Crystal	Symmetry	System	Theory	Result
KGeBrF2	#11	-	r²SCAN+rVV10 shifted to the HSE06 gap	refractive index extrapolated to infinite wavelength 1.75; electronic dielectric constant 3.06; index of refraction n for 589 nm light 1.80; long-wavelength Δn 0.345; birefringence at a wavelength of 589 nm 0.417; Abbe number 19
Au3AgZn4	#166	pressurized to 5 GPa	DFT-PBEsol	lowest optical phonon frequency at Γ (imaginary shown as negative) 50.54 cm⁻¹
Sr2MgCuZn2	#72	-	DFT-r2SCAN	modulus of the magnesium nuclear quadrupole coupling e²Qq/h 6.44 MHz; highest zero-field quadrupole resonance frequency of the Mg nuclei 1.88 MHz; EFG tensor eigenvalue V_zz for Cu 2.72 ×10²¹ V/m²; EFG asymmetry parameter η at the Cu site 0.51; modulus of the copper nuclear quadrupole coupling e²Qq/h 14.5 MHz; highest zero-field quadrupole resonance frequency of the Cu nuclei 7.54 MHz
AlGa3N4(010) [Cm] [wurtzite (11-20)]/FeS2(100) [Pa-3] heterojunction	-	-	r²SCAN+rVV10 with HSE06 band edges	valence band offset (AlGa3N4 relative to FeS2) -0.27 eV; conduction band offset (AlGa3N4 relative to FeS2) 1.23 eV